Simulation summary

Formula & Symmetry & Functional & Remark & Result \\
\hline
WO$_3$ (tungstia) & P$\bar{4}$2$_1$m, no. 113 & PBE & - & unit cell volume (Z = 4) 229.6 Å³ \\
GeS$_2$ (germanium disulphide) & Pm, no. 6 & PBE & - & unit cell volume 319.8 Å³; number of atoms in the cell 12 \\
GaO & Imm2 & r²SCAN & - & unit cell volume 122.3 Å³; number of atoms in the cell 8 \\
GaNaSSe & P3m1, no. 156 & PBE+D3(BJ) & - & unit cell volume 203.1 Å³; number of formula units Z 2; volume per atom 25.39 Å³ \\
ordered Sr$_{0.5}$Ba$_{0.5}$Br & R$\bar{3}$m, no. 166 & MACE-MPA-0 (machine-learned potential) & doubtful: it relaxed to a cell whose proportions differ from the given one's by over 8% & unit cell volume (hexagonal axes, 12 atoms) 599.8 Å³; volume per atom 49.99 Å³ \\
delafossite AgO$_2$Sc & R$\bar{3}$m, no. 166 & HSE06 & - & unit cell volume (hexagonal axes) 166.2 Å³; number of atoms in the cell 12 \\
rock-salt zinc monoxide & Fm$\bar{3}$m, no. 225 & rigid-ion Morse (force field) & - & unit cell volume (8 atoms) 72.43 Å³ \\
cubic Laves phase Al$_2$Gd & - & AM05 & - & unit cell volume (24 atoms) 480.7 Å³ \\
CoGe$_2$Ni$_3$Si$_2$ & Pm, no. 6 & PBEsol & - & unit cell volume 98.68 Å³; number of formula units Z 1; volume per atom 12.34 Å³ \\
Al$_4$GaN$_5$ & R$\bar{3}$m, no. 166 & HSE06 & - & unit cell volume (hexagonal axes) 252.5 Å³; number of formula units Z 3; volume per atom 8.415 Å³ \\
CuKSe & P4/nmm, no. 129 & r²SCAN & - & unit cell volume 136.7 Å³; number of atoms in the cell 6; volume per atom 22.79 Å³ \\
N$_3$O$_2$Ti$_8$ & C2/m, no. 12 & MACE-MPA-0 (machine-learned potential) & - & unit cell volume 298.9 Å³; number of formula units Z 2 \\